Simulation summary

crystal & symmetry & system & functional & remark & result & experimental value \\
\hline
Ba$_3$GdScS$_6$ & R$\bar{3}$c, no. 167 & - & r²SCAN+rVV10 & - & 5p orbital population per Ba atom (occupied states) 6.0; occupied Ba 5p band centre relative to the VBM -11.79 eV; 5d orbital population per Gd atom (occupied states) 1.9; 4f orbital population per Gd atom (occupied states) 7.1; occupied Gd 4f band centre relative to the VBM -3.90 eV; 3d orbital population per Sc atom (occupied states) 1.6 & - \\
Sn$_5$SSe$_3$Te & R3m, no. 160 & uniaxial strain ε = -0.75% along [0001] & HSE & - & energy relative to the unstrained structure 0.189 meV/atom; longitudinal stress in uniaxial tension (+) or compression (−) -0.156 GPa & - \\
Mg$_4$As$_2$Se & Fd$\bar{3}$m, no. 227 & elements: metals & r²SCAN & - & minimum anti-site pair energy 5.28 eV & - \\
Fm-3m BaF2(110) on Pnma SrTa2O6(001) & - & - & r²SCAN+rVV10 & - & work of separation 0.855 J/m^2; smallest cross-interface atomic separation 2.15 Å; interfacial dipole shift -1.66 eV & - \\
CsSbPo$_2$ & P2$_1$/c, no. 14 & Cs vacancy defect & HSE & - & ε(+1/−1) − E$_v$ 0.41 eV; E$_c$ − ε(+1/−1) 0.34 eV & - \\
La$_{11}$Y$_5$O$_{24}$ & C2, no. 5 & - & r²SCAN & - & static dielectric constant ε$_0$ 16.1 & - \\
alpha'-Sr$_2$SiO$_4$ & - & (100) slab, top layer half a layer of Sr$_2$O$_2$, then Sr, O, 2 O, Si, Si, 2 O, O, Sr and Sr$_2$O$_2$, from the bulk band edges & HSE & - & surface electron affinity (EA) -1.10 eV & - \\
cubic ZnTe(111)A on trigonal SrZn$_2$As$_2$(0001), lattice match 2 & - & - & r²SCAN+rVV10 with HSE06 band edges & - & VBO (ZnTe relative to SrZn$_2$As$_2$) -0.323 eV; CBO (ZnTe relative to SrZn$_2$As$_2$) 0.623 eV & - \\
Rh5PdSn3 & P63/mcm & - & r²SCAN & - & ε$_1$ at 633 nm -4.1; imaginary part of the dielectric function at 633 nm 19 & - \\
Ba$_4$Zr$_3$TiO$_{12}$ & I4mm, no. 107 & - & r²SCAN & - & atomic volume 14.3 A^3/atom & - \\
BaYZn2Ge2 & P-3m1 & (11-20) surface, 4.2 Å film & PET-OMat-S (machine-learned potential) & - & surface energy per unit area 0.80 J/m^2 & - \\
FePO$_4$-II & - & (010) slab, top layer half a layer of Fe, then 2 O, from the bulk band edges & HSE & - & VBM depth below vacuum 9.92 eV & - \\
BiIrBr$_6$ & C2, no. 5 & - & r²SCAN+rVV10 & - & distance between the nearest iridium and bromine atoms 2.50 Å; distance between the nearest bismuth and bromine atoms 2.85 Å & - \\
Sr$_2$CaTi$_3$O$_9$ & Fmm2, no. 42 & - & r²SCAN & - & splitting of the top two valence bands 0.00 eV & - \\
Ba2SrAs2 & P21/c & - & r²SCAN + SOC & - & spin splitting of the valence band 0.00 meV; valence-band spin-splitting strength α$_v$ 0.00 eV Å; conduction-band spin splitting Δ$_c$ 0.00 meV; spin-splitting parameter α of the conduction band 0.00 eV Å & - \\
La4Ga6O15 & Ima2 & - & r²SCAN & - & calculated electronic band gap 3.70 eV & - \\
Y$_2$Cu$_2$Au & P4/mbm, no. 127 & - & r²SCAN & - & Im ε$_{inter}$ at ħω = 3 eV 7.0; Im ε$_{inter}$ at ħω = 5 eV 6.5 & - \\
TaTiMo$_{10}$ & C2/m, no. 12 & - & r²SCAN+SOC & - & calculated electronic band gap 0.00 eV & - \\
Cd$_3$Sc$_2$Ge$_3$O$_{12}$ & Ia$\bar{3}$d, no. 230 & - & r²SCAN shifted to the HSE06 gap & - & long-wavelength index of refraction 1.92; optical permittivity ε$_{opt}$ 3.69; index of refraction n for 589 nm light 1.96; reciprocal dispersive power 37; E$_{onset}$ (direct absorption, α = 1/μm) 4.74 eV; calculated E$_{onset}$ − E$_g$ 0.55 eV & refractive index = 1.974 (at 589 nm) \\
CoV$_2$O$_6$·4H$_2$O & C2/c, no. 15 & - & r²SCAN+U & - & calculated electronic band gap 2.32 eV & - \\
BaCaAg2Zn2 & C2/m & Mg substituting for Ca, 1 in 4 & HSE & - & substitution energy 0.34 eV & - \\
Sc2(HPO3)3 & P63/m & - & r²SCAN & - & hull distance 8 meV/atom; cohesion energy 5.41 eV/atom; mass density 2.34 g/cm3 & - \\
CaLa$_6$Se$_8$ & Fm$\bar{3}$m, no. 225 & - & r²SCAN+rVV10 & - & distance between the nearest calcium and selenium atoms 2.97 Å; distance between the nearest lanthanum and selenium atoms 3.03 Å & - \\
hexagonal NbSe$_2$(0001)/β-TeO$_3$(11$\bar{2}$0) junction & - & - & r²SCAN+rVV10 & this method failed a lab check: work of separation & work of separation 0.646 J/m^2 & - \\
Mn$_2$Ru(CN)$_6$ & P$\bar{3}$1m, no. 162 & - & HSE & - & calculated electronic band gap 4.54 eV & - \\
bismuthinite (Bi$_2$S$_3$) & Pnma, no. 62 & - & vdW-DF2 & without LO-TO splitting & ω$_{max}$(Γ) 270 cm-1 & - \\
BeSnSb2 & I-42d & - & HSE06 + SOC & - & intrinsic a-axis thermopower at 300 K -72 μV K⁻¹; intrinsic a-axis thermopower at 600 K -62 μV K⁻¹; intrinsic a-axis thermopower at 900 K -49 μV K⁻¹; intrinsic Seebeck coefficient along the c axis at 300 K 365 μV K⁻¹; intrinsic Seebeck coefficient along the c axis at 600 K 282 μV K⁻¹; intrinsic Seebeck coefficient along the c axis at 900 K 237 μV K⁻¹ & - \\
Tb$_3$Si$_2$S$_8$I & C2/c, no. 15 & (001) slab, top layer Si, then S & r²SCAN & - & surface energy per unit area 0.55 J/m^2 & - \\
ordered Ba$_{1.5}$Ca$_{0.5}$Sn & Ibam, no. 72 & 119Sn Mössbauer spectrum & r²SCAN & - & Sn IS vs. CaSnO$_3$ or SnO$_2$ 1.89 mm/s; QS(Sn) -0.37 mm/s; principal EFG component V$_{zz}$ at the Sn site 4.44 ×10²¹ V/m²; tin electric field gradient (EFG) asymmetry parameter 0.14 & - \\
PuPt$_2$ & Fd$\bar{3}$m, no. 227 & - & r²SCAN & - & net magnetization 1.75 μ_B/atom & - \\
Y$_2$MgPd$_2$ & P4/mbm, no. 127 & - & r²SCAN & - & density of electronic states at ε$_F$ 0.71 per eV per atom & - \\
hexagonal Zr(10$\bar{1}$1)/face-centered cubic Au(110) junction, lattice match 3 & - & - & r²SCAN+rVV10 & - & work of separation 4.02 J/m^2; smallest cross-interface atomic separation 2.76 Å; ΔΦ (Zr relative to Au) -1.25 eV & - \\